## Zr3GeSi (#65)
MACE-MPA-0 (machine-learned potential) results
unit cell volume: 380.5 Å³
number of formula units Z: 4

## YCu3S3 (#148)
PBE results
unit cell volume (hexagonal axes): 745.1 Å³
number of formula units Z: 6
volume per atom: 17.74 Å³

## W2Ir2PtB5 (Imm2)
r²SCAN results
unit cell volume (Z = 2): 215.4 Å³

## Zn5O4 (#156)
r²SCAN results
unit cell volume (Z = 1): 115.8 Å³

## KLiBa2Ag2Te6 (#59)
r2SCAN+rVV10 results
unit cell volume: 735.6 Å³
number of formula units Z: 2

## Ni4SnGeO8 (#71)
r2SCAN+U results
unit cell volume: 300.7 Å³
number of formula units Z: 2

## Ba2AmTiO6 (#225)
r²SCAN results
unit cell volume: 587.6 Å³
number of formula units Z: 4

## LaAcNiO4 (#36)
r²SCAN results
unit cell volume (28 atoms): 394.0 Å³

## SnTaSbO6 (#5)
r²SCAN results
unit cell volume: 463.5 Å³
number of formula units Z: 4

## Mg3Zn3S5Se (#8)
HSE06 results
unit cell volume: 524.5 Å³
number of formula units Z: 2
volume per atom: 21.86 Å³

## α-KLuW2O8
PBEsol results
unit cell volume (48 atoms): 612.5 Å³

## Ga2AlSb3 (#156)
RPBE results
unit cell volume (Z = 1): 188.0 Å³
volume per atom: 31.33 Å³